| Compound | Symmetry | Case | Method | Result |
|---|---|---|---|---|
| SnMoO4 | I41md | - | r²SCAN | states at Fermi level with spin-orbit coupling 0.12 per eV per atom |
| monoclinic Ac2BiRb3S6 | No. 12 | Bi antisite on the Ac site (Bi(Ac)) | HSE06 | transition level above valence band (0/-4) 2.96 eV; transition level below conduction band (0/-4) 0.80 eV |
| hexagonal CuHo3S7Si | No. 173 | - | r²SCAN | largest Pockels coefficient 1.31 pm/V; largest n3r 22.7 pm/V; largest n3r over the permittivity along the field 1.36 pm/V |
| orthorhombic AlMnS4Y | No. 74 | - | r²SCAN | distance to the next valence band of its spin 0.00 eV |
| Mg3Ir4Al | P4/mmm | - | r²SCAN | width of hyperbolic range 0.00 eV; mean interband ε2 from 800 to 2500 nm 14 |
| tetragonal potassium tetrafluorochlorate (KClF4) | No. 140 | - | r²SCAN | bulk modulus 25 GPa |
| monoclinic La2MgMoO6 | No. 14 | - | HSE06 | computed least direct gap 1.90 eV |
| rhombohedral Al4C6Hf3(10-17) slab | No. 166 | top layer Al, then C and C | r²SCAN | surface energy 1.80 J/m2 |